First-principles data

1. ZnSc2O in R3m: GGA-PBEsol conventional cell volume (hexagonal axes, Z = 3) 180.4 Å³
2. KLiMgO2 in C2/m: r²SCAN cell volume 258.6 Å³, number of atoms in the cell 20, volume per atom 12.93 Å³
3. In3Ga4N4As3 in R3m: GGA-PBEsol unit cell volume (hexagonal axes) 744.1 Å³, number of atoms in the cell 42
4. In2PBi in P3m1: GGA-PBEsol unit cell volume 374.4 Å³, number of atoms in the cell 12, volume per atom 31.20 Å³